Calculated properties

crystal, symmetry, system, functional, result
RbVCl3, P63/mmc, -, r²SCAN+SOC, magnetocrystalline anisotropy energy per unit volume -0.066 MJ/m³; magnetocrystalline energy -0.052 meV per magnetic atom
Fe2Ni3Cu, P4/mmm, "(110) surface, 5.3 Å film", PET-OMat-S (machine-learned potential), specific surface energy 2.32 J/m2
CsLuS2, R-3m, -, r²SCAN+rVV10 and r²SCAN, Frohlich constant for electrons 1.72; polaron binding energy for electrons 58 meV; polaron mass for electrons 0.63 mₑ; Fröhlich coupling constant α for holes 2.22; E_bind of the hole polaron 75 meV; effective mass of the hole polaron 1.3 mₑ
As4 Cd1 Si2 Zn1, I-4, -, PBEsol, effective mass of electrons 0.07 mₑ
Al3 B1 C3, P63cm, C self-interstitial, HSE06, ε(1+/2+) − Ev 0.49 eV; Ec − ε(1+/2+) 2.08 eV; ε(2−/1+) − Ev 1.12 eV; Ec − ε(2−/1+) 1.45 eV
Ag1 Br6 Ce1 Tl1, P-31c, -, r²SCAN+rVV10, magnitude of e²qQ/h at the Br site 75.5 MHz; highest nuclear quadrupole resonance frequency of bromine 39.2 MHz
Cd2 Mg4 S3 Se3, P3m1, -, PET-MAD-S 1.6+D3(BJ) (machine-learned potential), cell volume per atom 24.9 Å³/atom
B4 V3, Immm, -, r²SCAN, phonon cutoff energy 110 meV
Ca1 F1 N1 Sr1, R3m, "Sr-on-Ca antisite, at the allowed chemical potentials that minimize its formation energy", r²SCAN with HSE06 band edges, defect formation energy E^f for a mid-gap Fermi level -0.02 eV
Ca1 Cl3 Na1, R-3, -, r²SCAN+rVV10, E above hull 12 meV atom⁻¹; cohesive energy 3.99 eV/atom; theoretical density 2.18 g cm⁻³
Hf3BN5, Pbam, -, r²SCAN, cell volume per atom 11.5 Å³/atom
wurtzite-derived Zn2PN3, -, -, HSE06+D3, calculated Eg^dir 5.15 eV; theoretical density 5.52 g cm⁻³; formation energy ΔEcp relative to the most competing phases -203 meV atom⁻¹